DFT (r2SCAN) gives Mg₁₆Al₁₃ (#217) (remark: metallic, and in good metals electrons carry most of the heat) a Pugh's ratio B/G of 1.75, a P-wave velocity V_P of 6.66 km s⁻¹, a transverse acoustic velocity of 3.79 km s⁻¹, a Debye-averaged speed of sound of 4.22 km s⁻¹, a Debye characteristic temperature of 465 K and a κ_ph,min of 1.1 W/m·K.

r2SCAN+rVV10 shifted to the HSE06 gap predicts that HgIn₂SnI₄ (#12) has a refractive index extrapolated to infinite wavelength of 3.00, an optical permittivity ε_opt of 8.97, an index of refraction at 589 nm of 3.74, a birefringence Δn at long wavelengths of 0.363, a Δn at 589 nm of 0.955 and an E_onset (direct absorption, α = 1/μm) of 1.57 eV.

PET-OMat-S (machine-learned potential) gives Ti₂NbMn₃ (#123) (uniaxial strain ∥ [001]: -0.75%) a V/N of 13.6 Å³/atom.

DFT (r2SCAN) gives NpB₆ (#221) a largest sphere-integrated spin magnetic moment of 3.79 μB.

DFT (r2SCAN) predicts that Y₆SbS₅ (#12) has an unscreened Drude plasma energy of 3.94 eV, a minimum unscreened plasma energy over polarizations of 3.55 eV, a lowest plasmon energy ħω_pl of 2.32 eV, a width of the transparent region above the plasmon frequency of 0.00 eV, a plasmonic quality factor −ε_1/ε_2 at 633 nm of 1.3 and a fraction of incident sunlight absorbed by an opaque specimen of 40 %.

r2SCAN shifted to the HSE06 gap gives BaZr₂F₁₀ (#15) an E_onset (direct absorption, α = 1/μm) of 8.55 eV, a calculated optical absorption onset relative to E_g of 0.25 eV, an E_onset (direct absorption, α = 10/μm) of 9.03 eV, an absorption coefficient at 589 nm from direct transitions of 0.00 per μm and a maximum theoretical PV efficiency for a 0.5-micrometer-thick absorber (direct absorption only) of 0.0 %.

N12 predicts that ZnNi₂V₂O₈ (#64) has a maximum atom-resolved spin moment of 1.443 μB and an energy relative to the composition-weighted average of Zn₃V₂O₈ and Ni₃V₂O₈ in their Cmce forms of 3.565 meV per atom.

r2SCAN+rVV10 gives NiAl(110)/C49-type TiSi₂(111) (remark: this method failed its lab check) an interface separation energy of 2.56 J m⁻², an effective work of adhesion min(W_sep, 2γ_metal) of 2.56 J m⁻² and an equilibrium wetting angle θ_eq of 74 °.

DFT (r2SCAN) predicts that KPrF₄ (#62) (for T = 600 K) has a cubic force at classical thermal amplitudes (% of harmonic) of 28, a 100 × τ_4ph⁻¹/τ_total⁻¹ for heat-carrying modes of 14 and a percentage contribution of tunneling to thermal conductivity of 30.

DFT (r2SCAN) gives Ba3Pt4Al4 (Cmcm) a N(E_F) of 0.49 per eV per atom.

DFT (r2SCAN) predicts that Ni₃RuPt₁₂ (#123) has a m(Ru) of 1.89 μB.

DFT (r2SCAN) predicts that a Mg_In× center in Mg₃Pt₃In₂ (#193) (32-atom supercell) has an avg. 1NN radial relaxation around the defect (+ outward, − inward) of -0.026 angstrom and a max. displacement of host atoms of 0.049 angstrom.

r2SCAN+D3(BJ) predicts that a V_Cd× center (site 1 of 6) in Cd₂SeTe (#25) (24-atom supercell) (remark: doubtful) has a total magnetization of the cell of 0.148 μB and a maximum atom-resolved spin moment of 0.067 μB.

PET-MAD-S 1.6+D3(BJ) (machine-learned potential) predicts that B₂ClBr₅ (#6) (at p = 8 GPa) has a lowest zone-center optical phonon frequency (negative if imaginary) of 67.64 1/cm.

hybrid DFT (HSE06) gives B on Si's site next to Zn on Si's site in diamond cubic Si (Fd-3m) a total magnetic moment in charge state -1 of 0 μB and a total magnetic moment in charge state -2 of 1 μB.

DFT (r2SCAN) gives Mn₃Au₇ (#12) a N(E_F) of 0.37 per eV per atom.

PET-OMat-S (machine-learned potential) predicts that W2CoPt9 (P4/mmm) has an E_form of -0.14 eV per atom.

DFT (r2SCAN) gives BaSr₂Au (#160) a calculated band gap in the presence of spin-orbit coupling of 0.00 eV.

DFT (r2SCAN) predicts that La₂Ni₃AuSn₄ (#115) has a free-carrier plasma frequency of 4.44 eV, a √⟨v_F²⟩ of 5.78 ×10⁵ m/s, a product of resistivity and mean free path of 15.0 ×10⁻¹⁶ Ω m², a minimum plasma frequency of 3.93 eV, a plasma frequency along the direction where it is highest of 4.67 eV and a resistivity scaling figure of merit ρλ for the best axis of 13.3 ×10⁻¹⁶ Ω m².

DFT (r2SCAN) gives a (11-2) slab of Nb₄Fe₅Ni₂Si (#12) a specific surface energy of 2.64 J m⁻².

DFT (r2SCAN) gives K₃Ag(SO₄)₂ (#164) a formation energy relative to the convex hull of 19 meV per atom, a cohesive energy E_c of 4.20 eV per atom and a theoretical density of 3.32 g/cm³.

DFT (r2SCAN) predicts that Y₃Rh₇P₄ (#12) has a lightness in the CIE L*a*b* color space of 77, a CIE 1976 a* coordinate of -1, a b* (CIELAB color) of 5 and a chroma C* of 5.

r2SCAN+rVV10 gives BaSnOTe (#62) an effective mass of holes in the b direction of 0.25 m0, a hole effective mass along a of 0.80 m0 and a hole effective mass along [001] of 8.9 m0.

DFT (r2SCAN) gives Ba6AmO8 (Fm-3m) a conduction-band effective mass of 3.60 m0.